Simulation summary

At the GGA-PBEsol level, Sc2Ir6B in Fm-3m shows a conventional cell volume (36 atoms) of 506.5 Å³.
According to SevenNet-l3i5 (machine-learned potential), Fe3Pt in P-4m2 (remark: doubtful) has a conventional cell volume (4 atoms) of 52.29 Å³.
At the r²SCAN+rVV10 level, BaSrCeBiO6 in #2 shows a conventional cell volume (20 atoms) of 324.4 Å³ and a volume per atom of 16.22 Å³.
At the r²SCAN level, Pu2Ti2O7 in #12 shows a conventional cell volume of 348.0 Å³, a number of atoms in the cell of 22 and a volume per atom of 15.82 Å³.
At the GGA-PBEsol level, LaY4 in #87 shows a conventional cell volume of 317.0 Å³ and a number of atoms in the cell of 10.
According to r²SCAN, ZrO2 in #11 has a conventional cell volume of 983.6 Å³, a number of atoms in the cell of 78 and a volume per atom of 12.61 Å³.
According to GGA-PBE, In2NSb in #123 has a conventional cell volume (4 atoms) of 90.81 Å³ and a volume per atom of 22.70 Å³.
According to LDA, Ti3Sb in Pm-3n has a conventional cell volume of 132.4 Å³ and a number of atoms in the cell of 8.
At the rVV10 level, CsCuZrS3 in #63 shows a conventional cell volume of 580.3 Å³, a number of formula units Z of 4 and a volume per atom of 24.18 Å³.
At the r²SCAN level, Y3U2Ru4 in #12 shows a conventional cell volume of 398.3 Å³ and a number of atoms in the cell of 18.
According to r²SCAN, WCr4 in #87 has a conventional cell volume of 123.5 Å³, a number of atoms in the cell of 10 and a volume per atom of 12.35 Å³.
At the PW91 level, Ag4Bi in #68 shows a conventional cell volume of 442.7 Å³, a number of formula units Z of 4 and a volume per atom of 22.14 Å³.
At the r²SCAN+U level, Cd3NpO6 in #148 shows a conventional cell volume (hexagonal axes) of 862.2 Å³, a number of atoms in the cell of 60 and a volume per atom of 14.37 Å³.
At the r²SCAN level, Nb5Sn2Ge in #140 shows a conventional cell volume (32 atoms) of 586.6 Å³ and a volume per atom of 18.33 Å³.
At the GGA-PBE level, Co4Pd in #71 shows a conventional cell volume of 119.0 Å³ and a number of atoms in the cell of 10.
At the r²SCAN+rVV10 level, FrAlTe2 in #15 shows a conventional cell volume of 658.6 Å³, a number of atoms in the cell of 16 and a volume per atom of 41.16 Å³.